LDA run on C6H12N2S4 (space group P-1, triclinic) finished: cell volume = 228.7 Å³, number of formula units Z = 1
r2SCAN run on Mn5As4 (space group P-43m, cubic) finished: cell volume V = 160.7 Å³, number of atoms in the cell = 9
r2SCAN run on AlNaGeO4 (space group I-4, tetragonal) finished: unit cell volume (Z = 2) = 196.0 Å³
r2SCAN run on Ag7Cu2Pd2 (space group C2/m, monoclinic) finished: unit cell volume = 358.6 Å³, number of atoms in the cell = 22
r2SCAN+U+rVV10 run on MnCsBr3 (space group P63/mmc, hexagonal) finished: unit cell volume (10 atoms) = 321.0 Å³
r2SCAN run on Bi2Se3 (space group R-3m) finished: unit cell volume (hexagonal axes) = 414.5 Å³, number of atoms in the cell = 15
GFN1-xTB (tight binding) run on PdCo3Si8 (space group Cmmm) finished: cell volume V = 345.3 Å³, number of formula units Z = 2
r2SCAN run on La2Ca3Sb3O14 (space group C2/m, monoclinic) finished: conventional cell volume (44 atoms) = 602.8 Å³
PBEsol run on FeRuGa (space group Amm2) finished: cell volume V = 149.6 Å³, number of atoms in the cell = 12
PBE+U run on BaInCoO4 (space group P212121) finished: conventional cell volume (Z = 4) = 491.4 Å³
HSE06 run on β-cristobalite AlPO4 (space group F-43m, cubic) finished: unit cell volume (Z = 4) = 417.5 Å³
r2SCAN+rVV10 run on In2CdGeN4 (space group Pmn21, orthorhombic) finished: unit cell volume (16 atoms) = 227.5 Å³
HSE06 run on ordered Cs0.5Rb0.5CuH2 (space group F-43m, cubic) finished: unit cell volume = 505.3 Å³, number of atoms in the cell = 32, volume per atom = 15.79 Å³
rVV10 run on C12H14N2O2Se4 (space group P21/c, monoclinic) finished: unit cell volume (Z = 2) = 777.7 Å³
MACE-MPA-0 (machine-learned potential) run on B3AsSb2 (space group I-4m2, tetragonal) finished: unit cell volume = 203.2 Å³, number of formula units Z = 2, volume per atom = 16.93 Å³
r2SCAN run on hexagonal Laves phase VBe2 finished: volume of the unit cell (Z = 4) = 115.5 Å³